{"formula": "IrCuGa₃", "sg": "No. 12", "xc": "DFT-r2SCAN", "unscreened plasma energy of free electrons [eV]": 4.45, "least unscreened plasma energy over polarisations [eV]": 3.60, "lowest plasmon [eV]": 15.27, "sunlight absorbed by an opaque piece [%]": 46, "daylight through a 10 nm film [%]": 26, "width of hyperbolic range [eV]": 0.00}
{"formula": "monolayer PbI₂ contacted by Rh(100)", "xc": "r2SCAN+rVV10", "remark": "the sheet didn't stay whole", "unrelaxed work of separation [J/m²]": 1.99, "spacing [Å]": 2.35, "work function of the contact [eV]": 5.20, "change of vacuum level on adding the sheet [eV]": 0.0261}